Task: estimate the HSE result for Fᵢ in a-InGaZnO₄ (mean value for the sites sampled) (remark: this method failed its lab check; a learned potential made the glass; the carrier often lies away from the defect).
Answer: (0/-) charge transition level above the VBM 1.10 eV and (0/-) charge transition level below the CBM 1.59 eV

Q: What does DD-RSH-CAM give for Li_Zn in monoclinic O9 V2 Zn4 (space group P2₁) (2a position with (x, y, z) = (0.26, 0.38, 0.74))?
A: The (+/0) charge transition level above the VBM is 1.32 eV, the (+/0) charge transition level below the CBM is 4.33 eV, the (0/-) charge transition level above the VBM is 1.96 eV and the (0/-) charge transition level below the CBM is 3.69 eV.

Q: What does HSE give for Seᵢ in rhombohedral ordered Mg₀.₅Cd₀.₅Se (space group R3m)?
A: The (2+/0) charge transition level above the VBM is 0.22 eV and the (2+/0) charge transition level below the CBM is 2.09 eV.

Q: What does HSE give for interstitial Mg in NiAs-type MgTe (space group P63/mmc) (remark: further charges may be stable)?
A: The (2+/+) charge transition level above the VBM is 1.46 eV, the (2+/+) charge transition level below the CBM is 0.05 eV, the (+/0) charge transition level above the VBM is 1.50 eV and the (+/0) charge transition level below the CBM is 0.01 eV.

Task: estimate the DD-RSH-CAM result for Mg_Sc in pyrochlore-type scandium disilicate (remark: further charges may be stable).
Answer: (0/-) charge transition level above the VBM 1.45 eV and (0/-) charge transition level below the CBM 5.80 eV

Q: What does r2SCAN+rVV10 with HSE06 band edges give for v_Ga in orthorhombic Ga1 Sc3 Te6 (space group Cmc2₁)?
A: The (+/-) charge transition level above the VBM is 0.25 eV, the (+/-) charge transition level below the CBM is 0.80 eV, the (-/3-) charge transition level above the VBM is 0.53 eV and the (-/3-) charge transition level below the CBM is 0.53 eV.

Q: What does HSE give for Csᵢ in orthorhombic Cs1 F2 H4 N1 (space group Pnma)?
A: The (+/0) charge transition level above the VBM is 7.60 eV and the (+/0) charge transition level below the CBM is 0.12 eV.

Q: What does HSE give for the C_O-Ti_Hf complex in monoclinic hafnium oxide (space group P2₁/c) (remark: C_O–Ti_Hf(+6) may not be converged)?
A: The (6+/4+) charge transition level above the VBM is 2.11 eV and the (6+/4+) charge transition level below the CBM is 3.58 eV.

Task: estimate the r2SCAN with HSE06 band edges result for Mg on Ac's site in TmAcWO6 (space group P312) (remark: 4f levels left out).
Answer: (0/-) charge transition level above the VBM 1.12 eV and (0/-) charge transition level below the CBM 3.55 eV

Task: estimate the HSE result for P on Zn's site in chalcopyrite ZnGeP2 (space group I-42d).
Answer: (3+/2+) charge transition level above the VBM 0.20 eV, (3+/2+) charge transition level below the CBM 1.69 eV, (2+/+) charge transition level above the VBM 0.49 eV, (2+/+) charge transition level below the CBM 1.40 eV, (+/0) charge transition level above the VBM 1.22 eV and (+/0) charge transition level below the CBM 0.67 eV

Task: estimate the r2SCAN with HSE06 band edges result for Inᵢ in 3R-silver indium oxide (remark: further charges may be stable).
Answer: (2+/+) charge transition level above the VBM 0.50 eV, (2+/+) charge transition level below the CBM 1.12 eV, (+/0) charge transition level above the VBM 1.56 eV and (+/0) charge transition level below the CBM 0.06 eV

Task: estimate the HSE result for Rh_Ta in tetragonal O6 Rh1 Sr2 Ta1 (space group I4/m) (remark: further charges may be stable).
Answer: (0/-) charge transition level above the VBM 0.44 eV, (0/-) charge transition level below the CBM 2.58 eV, (-/2-) charge transition level above the VBM 1.23 eV and (-/2-) charge transition level below the CBM 1.79 eV

Task: estimate the HSE result for B_Ge in tetragonal Ca2 Ge1 Mg2 Si1 (space group P4mm).
Answer: (0/-) charge transition level above the VBM 0.01 eV and (0/-) charge transition level below the CBM 0.48 eV

Task: estimate the HSE result for O_F in triclinic As1 Ba1 F7 (space group P1̄) (site multiplicity 2, Wyckoff letter i, coordinates 0.13, 0.18, 0.58).
Answer: (+/0) charge transition level above the VBM 1.46 eV, (+/0) charge transition level below the CBM 4.93 eV, (0/-) charge transition level above the VBM 2.60 eV and (0/-) charge transition level below the CBM 3.78 eV

Q: What does HSE give for F_O in delafossite copper aluminum oxide (space group R3̄m)?
A: The (+/0) charge transition level above the VBM is 2.79 eV, the (+/0) charge transition level below the CBM is 0.70 eV, the (0/-) charge transition level above the VBM is 3.35 eV and the (0/-) charge transition level below the CBM is 0.13 eV.

Task: estimate the HSE result for Hᵢ in θ-alumina.
Answer: (+/-) charge transition level above the VBM 4.35 eV and (+/-) charge transition level below the CBM 2.23 eV